DFT results

orthorhombic In₃PdBa in Cmcm; r2SCAN; cell volume V: 541.6 Å³; number of atoms in the cell: 20
A15 AuZr₃; r2SCAN; unit cell volume: 167.1 Å³; number of formula units Z: 2; volume per atom: 20.89 Å³
orthorhombic ZrSe₅ in Cmcm; PET-OMAD-S+D3(BJ) (machine-learned potential); volume of the unit cell (Z = 4): 564.7 Å³
tetragonal Al₂RuNi in P4/mmm; r2SCAN; volume of the conventional unit cell (Z = 1): 49.99 Å³
BaYLiSSe2 in Cmcm; r2SCAN; unit cell volume: 609.8 Å³; number of atoms in the cell: 24; volume per atom: 25.41 Å³
Mn3Si6O16 in P1; r²SCAN+U+rVV10; volume of the unit cell: 621.5 Å³; number of formula units Z: 2
rhombohedral YOF in R-3m; HSE06; cell volume (hexagonal axes, 18 atoms): 235.6 Å³
tetragonal Ti₂LaSi₄ in I4/mmm; r2SCAN; cell volume (14 atoms): 240.4 Å³
ScNb2Al4 in I4/mmm; MS2; unit cell volume: 249.2 Å³; number of formula units Z: 2
monoclinic Be₂Ge₂P₃Sb in C2; PET-OMat-S (machine-learned potential); cell volume (16 atoms): 313.2 Å³
orthorhombic ZrAl₄GeSe₁₀ in Amm2; PBEsol; unit cell volume: 774.3 Å³; number of atoms in the cell: 32
LaOsSi in P4/nmm; r2SCAN; cell volume V (Z = 2): 130.7 Å³
ZrIr in Pm-3m; HSEsol; unit-cell volume (2 atoms): 34.76 Å³
tetragonal Au₄K₂S₃ in I4̄2m; r2SCAN; conventional cell volume (Z = 2): 484.7 Å³
cubic ZnMg₃SeS₃ in Pm3̄m; PBEsol; cell volume (8 atoms): 141.6 Å³
PdAu2In in P4/mmm; PET-OMat-S (machine-learned potential); volume of the conventional unit cell: 71.93 Å³; number of atoms in the cell: 4; volume per atom: 17.98 Å³
hexagonal Sn₂Al₃RuY₃ in P6̄2m; r2SCAN; volume of the unit cell (9 atoms): 197.5 Å³
cubic Ge in Ia3̄; GFN1-xTB (tight binding); unit cell volume (16 atoms): 361.1 Å³
natroxalate (Na₂C₂O₄); r²SCAN+rVV10; volume of the conventional unit cell: 181.9 Å³; number of atoms in the cell: 16
tetragonal Ni₄YAs₂ in P4₂/mnm; r2SCAN; volume of the unit cell: 194.2 Å³; number of formula units Z: 2
orthorhombic Re₂S₂TeSe in Imm2; WC; volume of the conventional unit cell: 476.9 Å³; number of formula units Z: 4
monoclinic SiGe in Cm; revTPSS; volume of the unit cell: 344.5 Å³; number of formula units Z: 8
monoclinic WTlO₂F₃ in P2₁; r2SCAN; volume of the conventional unit cell (Z = 2): 231.1 Å³
monoclinic CuMgSe₂O₈ in P2₁/c; r²SCAN+U; volume of the unit cell: 301.4 Å³; number of atoms in the cell: 24